Calculated properties

[r2SCAN+rVV10] orthorhombic ordered In0.5Al0.5PS4 (space group P222): formation energy = -0.53 eV per atom
[HSE06 hybrid DFT] Cs2Hg2ZnSnSb4 (space group P3m1): formation energy = -0.25 eV per atom
[MACE-MPA-0 (machine-learned potential)] monoclinic AgCd2CuLa2P4 (space group Cm): formation energy = -0.72 eV per atom
[r2SCAN meta-GGA] WMoRu3Ir3 (space group Amm2): formation energy = -0.28 eV per atom
[HSE06 hybrid DFT] tetragonal NiPt4 (space group I4/mmm) (remark: doubtful: it includes the strain energy of another functional's geometry): formation energy = -0.18 eV per atom
[r2SCAN meta-GGA] orthorhombic B12Ce2CoMn3 (space group Pmm2): formation energy = -0.56 eV per atom
[rev-vdW-DF2] cubic HoRh2 (space group Fd-3m): formation energy = -0.77 eV per atom
[HSE06 hybrid DFT] gamma-magnesium orthogermanate: formation energy = -2.47 eV per atom
[r2SCAN+D4] SbN (space group Pnma): formation energy = 0.32 eV per atom
[r2SCAN meta-GGA] monoclinic Au2BiGa (space group C2/m): formation energy = -0.06 eV per atom
[r2SCAN+U] orthorhombic MgO4SiV (space group Imma): formation energy = -2.85 eV per atom
[r2SCAN meta-GGA] orthorhombic Sr2SnO4 (distrontium stannate) (space group Pbam): formation energy = -2.61 eV per atom
[DFT (PBEsol)] Ti15In6Bi2As (space group Fmmm): formation energy = -0.26 eV per atom
[r2SCAN meta-GGA] orthorhombic BeP2Si (space group Amm2): formation energy = -0.36 eV per atom
[PET-OMat-S (machine-learned potential)] Ti2VSi3 (space group Amm2): formation energy = -0.49 eV per atom
[r2SCAN meta-GGA] triclinic ordered AuIn0.8Ga0.2 (space group P1): formation energy = -0.21 eV per atom